Calculated properties

LaTl2Sn (space group No. 123) was studied in r²SCAN, where its plasma frequency equals 6.21 eV, its rms Fermi velocity equals 8.58 ×10⁵ m/s, its resistivity times mean free path equals 12.0 ×10⁻¹⁶ Ω m², its lowest plasma frequency equals 6.00 eV, its highest plasma frequency equals 6.62 eV and its resistivity times mean free path along best axis equals 10.8 ×10⁻¹⁶ Ω m².

Within r²SCAN, Zr4NiP (space group P4/mcc) is found to have a plasma frequency of 2.66 eV, a rms Fermi velocity of 2.44 ×10⁵ m/s, a resistivity times mean free path of 18.7 ×10⁻¹⁶ Ω m², a lowest plasma frequency of 2.55 eV, a highest plasma frequency of 2.88 eV and a resistivity times mean free path along best axis of 16.3 ×10⁻¹⁶ Ω m².